First-principles data

| formula | symmetry | method | volume of the unit cell (Z = 2) [Å³] | volume per atom [Å³] |
|---|---|---|---|---|
| TaCu3 | P63/mmc | vdW-DF-cx | 104.7 | 13.09 |